| crystal | space group | system | expt. | functional | result |
|---|---|---|---|---|---|
| Hf$_{3}$C$_{2}$N | P$\bar{3}$m1 | - | - | r2SCAN | temperature coefficient of resistivity at room temperature 0.48 % per K; electrical resistivity at 77 K 0.92 μΩ cm; electrical resistivity ρ at room temperature of a 8 nm wire oriented along the most favourable of the three axes 26 μΩ cm; 300 K current-weighted mean free path of conduction electrons 16 nm; Drude relaxation time at room temperature 16 fs; electronic contribution to the thermal conductivity at room temperature (Wiedemann–Franz law) 72 W m-1 K-1 |
| D03 Fe3Ga | Fm-3m | - | ordered moment 2.18 μB (for Fe, 298 K, site D) | PBEsol+SOC | density of electronic states g(E) within roughly 0.2 eV on either side of the Fermi level 0.820 states/eV per atom; maximum site-projected spin moment 2.366 μB; maximum on-site orbital magnetic moment (absolute value) 0.067 μB |
| VNp$_{2}$Li$_{2}$S$_{6}$ | C2/m | - | - | r2SCAN | effective density of states for holes at room temperature 1.4e+20 per cm³; separation of the two highest valence bands in the VBM spin channel 0.09 eV; absolute energy difference between the majority- and minority-spin VBMs 1.59 eV |
| NaP$_{15}$ | P$\bar{1}$ | $\mathrm{H_{i}}$ | - | r2SCAN+rVV10 with HSE06 band edges | (+/-) level relative to the valence band maximum 1.47 eV; (+/-) level's depth below the conduction band minimum 0.57 eV |